Computed values

Q: What does r2SCAN+rVV10 with HSE06 band edges give for P2$_{1}$2$_{1}$2$_{1}$ BaGeO$_{3}$ (001) on Fm$\bar{3}$m PbS (100)?
A: The valence band offset E$_{v}$(BaGeO$_{3}$) − E$_{v}$(PbS) is -3.39 eV.

Q: What does r2SCAN+rVV10 with HSE06 band edges give for P-3m1 MgCl2(0001) on F-43m AlP(110)?
A: The valence band offset E$_{v}$(MgCl$_{2}$) − E$_{v}$(AlP) is -2.74 eV and the conduction band offset E$_{c}$(MgCl$_{2}$) − E$_{c}$(AlP) is 2.00 eV.

Q: What does r2SCAN+rVV10 with HSE06 band edges give for Pca2$_{1}$ ZrO$_{2}$ (210) on Cmc2$_{1}$ Zn$_{2}$PN$_{3}$ (100)?
A: The valence band offset E$_{v}$(ZrO$_{2}$) − E$_{v}$(Zn$_{2}$PN$_{3}$) is -1.59 eV and the conduction band offset E$_{c}$(ZrO$_{2}$) − E$_{c}$(Zn$_{2}$PN$_{3}$) is -0.297 eV.

Q: What does r2SCAN+rVV10 with HSE06 band edges give for Fm$\bar{3}$m LiBr (100) on P$\bar{3}$m1 SrMg$_{2}$As$_{2}$ (0001)?
A: The valence band offset E$_{v}$(LiBr) − E$_{v}$(SrMg$_{2}$As$_{2}$) is -3.18 eV and the conduction band offset E$_{c}$(LiBr) − E$_{c}$(SrMg$_{2}$As$_{2}$) is 1.09 eV.

Task: estimate the r2SCAN+rVV10 with HSE06 band edges result for P6$_{3}$mc CdSe (0001)B on F$\bar{4}$3m GaSb (111)A.
Answer: valence band offset E$_{v}$(CdSe) − E$_{v}$(GaSb) -1.62 eV and conduction band offset E$_{c}$(CdSe) − E$_{c}$(GaSb) -0.78 eV

Q: What does HSE06 give for F$\bar{4}$3m SiC (111)B on P6$_{3}$mc AlN (0001)A (remark: this method missed its lab check)?
A: The valence band offset E$_{v}$(SiC) − E$_{v}$(AlN) is 1.04 eV and the conduction band offset E$_{c}$(SiC) − E$_{c}$(AlN) is -2.38 eV.
In the lab, the interface of AlN with SiC shows a valence band offset of 1.4 eV (in size, (0001) face). In the lab, the interface of SiC with AlN (wurtzite) shows a conduction band offset of 1.7 eV (AlN's edge is the higher, film, SiC is 4H polytype).

Task: estimate the r2SCAN+rVV10 with HSE06 band edges result for P6$_{3}$/mmc MoS$_{2}$ (0001) on R$\bar{3}$c Al$_{2}$O$_{3}$ (0001).
Answer: valence band offset E$_{v}$(MoS$_{2}$) − E$_{v}$(Al$_{2}$O$_{3}$) 1.37 eV and conduction band offset E$_{c}$(MoS$_{2}$) − E$_{c}$(Al$_{2}$O$_{3}$) -5.38 eV

Task: estimate the r2SCAN+rVV10 with HSE06 band edges result for Amm2 BaTiO3(010) on Pnma GeSe(001).
Answer: valence band offset E$_{v}$(BaTiO$_{3}$) − E$_{v}$(GeSe) -2.62 eV and conduction band offset E$_{c}$(BaTiO$_{3}$) − E$_{c}$(GeSe) -0.44 eV

Task: estimate the r2SCAN+rVV10 with HSE06 band edges result for R-3m Sb2Te3(0001) on Fd-3m Si(110), fit 3.
Answer: valence band offset E$_{v}$(Sb$_{2}$Te$_{3}$) − E$_{v}$(Si) 0.524 eV and conduction band offset E$_{c}$(Sb$_{2}$Te$_{3}$) − E$_{c}$(Si) -0.380 eV

Q: What does HSE06 give for F-43m InAs(110) on P-4m2 InGaSb2(100) [zincblende (110)] (remark: not checked against measurements)?
A: The valence band offset E$_{v}$(InAs) − E$_{v}$(InGaSb$_{2}$) is -0.72 eV and the conduction band offset E$_{c}$(InAs) − E$_{c}$(InGaSb$_{2}$) is -0.54 eV.

Task: estimate the r2SCAN+rVV10 with HSE06 band edges result for Pnma SrV$_{2}$O$_{6}$ (001) on P$\bar{4}$m2 AlInP$_{2}$ (100) [zincblende (110)].
Answer: valence band offset E$_{v}$(SrV$_{2}$O$_{6}$) − E$_{v}$(AlInP$_{2}$) -2.92 eV and conduction band offset E$_{c}$(SrV$_{2}$O$_{6}$) − E$_{c}$(AlInP$_{2}$) -0.90 eV

Task: estimate the r2SCAN+rVV10 with HSE06 band edges result for P4$_{2}$/nmc HfO$_{2}$ (001) on Pmc2$_{1}$ AlInN$_{2}$ (100) [wurtzite (11-20)].
Answer: valence band offset E$_{v}$(HfO$_{2}$) − E$_{v}$(AlInN$_{2}$) -1.69 eV and conduction band offset E$_{c}$(HfO$_{2}$) − E$_{c}$(AlInN$_{2}$) 2.10 eV

Task: estimate the r2SCAN+rVV10 with HSE06 band edges result for P4$_{1}$2$_{1}$2 TeO$_{2}$ (110) on R$\bar{3}$m Bi$_{2}$Te$_{2}$Se (0001).
Answer: valence band offset E$_{v}$(TeO$_{2}$) − E$_{v}$(Bi$_{2}$Te$_{2}$Se) -0.771 eV and conduction band offset E$_{c}$(TeO$_{2}$) − E$_{c}$(Bi$_{2}$Te$_{2}$Se) 3.06 eV

Q: What does r2SCAN+rVV10 with HSE06 band edges give for F$\bar{4}$3m GaSb (110) on Cmcm CaPtO$_{3}$ (110)?
A: The valence band offset E$_{v}$(GaSb) − E$_{v}$(CaPtO$_{3}$) is 0.989 eV and the conduction band offset E$_{c}$(GaSb) − E$_{c}$(CaPtO$_{3}$) is -1.51 eV.

Q: What does r2SCAN+rVV10 with HSE06 band edges give for F-43m CdTe(110) on P-43m Cu3NbSe4(110)?
A: The valence band offset E$_{v}$(CdTe) − E$_{v}$(Cu$_{3}$NbSe$_{4}$) is 0.143 eV and the conduction band offset E$_{c}$(CdTe) − E$_{c}$(Cu$_{3}$NbSe$_{4}$) is -0.714 eV.

Q: What does r2SCAN+rVV10 with HSE06 band edges give for I41/amd HfSiO4(110) on Fm-3m CrN(100)?
A: The valence band offset E$_{v}$(HfSiO$_{4}$) − E$_{v}$(CrN) is -3.55 eV and the conduction band offset E$_{c}$(HfSiO$_{4}$) − E$_{c}$(CrN) is 2.12 eV.

Q: What does HSE06 give for P$\bar{4}$m2 InGaP$_{2}$ (112) [zincblende (110)] on Fd$\bar{3}$m Si (110), fit 2 (remark: not checked against measurements)?
A: The valence band offset E$_{v}$(InGaP$_{2}$) − E$_{v}$(Si) is -0.21 eV and the conduction band offset E$_{c}$(InGaP$_{2}$) − E$_{c}$(Si) is 0.46 eV.

Task: estimate the r2SCAN+rVV10 with HSE06 band edges result for R-3c RhF3(10-14) on P21/c Ba3As14(010).
Answer: valence band offset E$_{v}$(RhF$_{3}$) − E$_{v}$(Ba$_{3}$As$_{14}$) -1.11 eV and conduction band offset E$_{c}$(RhF$_{3}$) − E$_{c}$(Ba$_{3}$As$_{14}$) 0.33 eV

Task: estimate the r2SCAN+rVV10 with HSE06 band edges result for P-3m1 ThCu2P2(0001) on P63/mmc MoTe2(0001).
Answer: valence band offset E$_{v}$(ThCu$_{2}$P$_{2}$) − E$_{v}$(MoTe$_{2}$) 0.589 eV and conduction band offset E$_{c}$(ThCu$_{2}$P$_{2}$) − E$_{c}$(MoTe$_{2}$) -0.270 eV

Q: What does r2SCAN+rVV10 give for F$\bar{4}$3m GaAs (110) on P$\bar{4}$m2 AlGaAs$_{2}$ (100) [zincblende (110)] (remark: not checked against measurements)?
A: The valence band offset E$_{v}$(GaAs) − E$_{v}$(AlGaAs$_{2}$) is 0.26 eV and the conduction band offset E$_{c}$(GaAs) − E$_{c}$(AlGaAs$_{2}$) is -0.19 eV.
When the interface of GaAs with Ga0.5Al0.5As is measured, the valence band offset is 210 meV, or 0.21 eV (in size, deduced from two-dimensional hole gas at modulation-doped heterojunction).

Q: What does r2SCAN+rVV10 with HSE06 band edges give for F$\bar{4}$3m CdS (110) on Fm$\bar{3}$m K$_{2}$Pt (110)?
A: The valence band offset E$_{v}$(CdS) − E$_{v}$(K$_{2}$Pt) is -1.34 eV and the conduction band offset E$_{c}$(CdS) − E$_{c}$(K$_{2}$Pt) is -1.05 eV.

Q: What does r2SCAN+rVV10 with HSE06 band edges give for Pm$\bar{3}$m KHgF$_{3}$ (100) on Fm$\bar{3}$m CsH (100)?
A: The valence band offset E$_{v}$(KHgF$_{3}$) − E$_{v}$(CsH) is 0.149 eV and the conduction band offset E$_{c}$(KHgF$_{3}$) − E$_{c}$(CsH) is -0.905 eV.

Task: estimate the r2SCAN+rVV10 with HSE06 band edges result for I$\bar{4}$2d CuInTe$_{2}$ (110) on F$\bar{4}$3m BP (110).
Answer: valence band offset E$_{v}$(CuInTe$_{2}$) − E$_{v}$(BP) 0.32 eV and conduction band offset E$_{c}$(CuInTe$_{2}$) − E$_{c}$(BP) -0.79 eV

Q: What does r2SCAN+rVV10 with HSE06 band edges give for Pnma SnS(100) on P21/c Ba3As14(010)?
A: The valence band offset E$_{v}$(SnS) − E$_{v}$(Ba$_{3}$As$_{14}$) is 0.75 eV.

Q: What does r2SCAN+rVV10 with HSE06 band edges give for P4$_{2}$/mnm GeO$_{2}$ (100) on Pm$\bar{3}$m KHgF$_{3}$ (100)?
A: The valence band offset E$_{v}$(GeO$_{2}$) − E$_{v}$(KHgF$_{3}$) is -0.36 eV and the conduction band offset E$_{c}$(GeO$_{2}$) − E$_{c}$(KHgF$_{3}$) is 1.23 eV.

Q: What does r2SCAN+rVV10 with HSE06 band edges give for P6$_{3}$mc ZnO (0001)A on P2$_{1}$/c Ag$_{2}$SiS$_{3}$ (10$\bar{1}$)?
A: The valence band offset E$_{v}$(ZnO) − E$_{v}$(Ag$_{2}$SiS$_{3}$) is -1.13 eV and the conduction band offset E$_{c}$(ZnO) − E$_{c}$(Ag$_{2}$SiS$_{3}$) is -1.12 eV.

Q: What does r2SCAN+rVV10 with HSE06 band edges give for I$\bar{4}$2d ZnGeAs$_{2}$ (101) on I$\bar{4}$2d ZnSnAs$_{2}$ (101), fit 2 (remark: not checked against measurements)?
A: The valence band offset E$_{v}$(ZnGeAs$_{2}$) − E$_{v}$(ZnSnAs$_{2}$) is 0.01 eV and the conduction band offset E$_{c}$(ZnGeAs$_{2}$) − E$_{c}$(ZnSnAs$_{2}$) is 0.39 eV.

Task: estimate the r2SCAN+rVV10 with HSE06 band edges result for Fm$\bar{3}$m MgS (100) on Fd$\bar{3}$m Ge (100).
Answer: valence band offset E$_{v}$(MgS) − E$_{v}$(Ge) -2.94 eV and conduction band offset E$_{c}$(MgS) − E$_{c}$(Ge) 0.23 eV

Task: estimate the r2SCAN+rVV10 with HSE06 band edges result for I$\bar{4}$2d SiO$_{2}$ (101) on P4$_{1}$2$_{1}$2 TeO$_{2}$ (101).
Answer: valence band offset E$_{v}$(SiO$_{2}$) − E$_{v}$(TeO$_{2}$) -2.28 eV and conduction band offset E$_{c}$(SiO$_{2}$) − E$_{c}$(TeO$_{2}$) 1.42 eV

Q: What does r2SCAN+rVV10 with HSE06 band edges give for P63/mmc WS2(0001) on F-43m SiC(111)B?
A: The valence band offset E$_{v}$(WS$_{2}$) − E$_{v}$(SiC) is 0.16 eV and the conduction band offset E$_{c}$(WS$_{2}$) − E$_{c}$(SiC) is -0.56 eV.

Task: estimate the r2SCAN+rVV10 with HSE06 band edges result for I4$_{1}$/amd ScVO$_{4}$ (101) on Pa$\bar{3}$ MgSe$_{2}$ (110).
Answer: valence band offset E$_{v}$(ScVO$_{4}$) − E$_{v}$(MgSe$_{2}$) -2.80 eV and conduction band offset E$_{c}$(ScVO$_{4}$) − E$_{c}$(MgSe$_{2}$) -1.33 eV

Task: estimate the r2SCAN+rVV10 with HSE06 band edges result for P$\bar{3}$m1 CaMg$_{2}$N$_{2}$ (0001) on Pbcn MgTe$_{2}$O$_{5}$ (010).
Answer: valence band offset E$_{v}$(CaMg$_{2}$N$_{2}$) − E$_{v}$(MgTe$_{2}$O$_{5}$) 2.08 eV and conduction band offset E$_{c}$(CaMg$_{2}$N$_{2}$) − E$_{c}$(MgTe$_{2}$O$_{5}$) 2.12 eV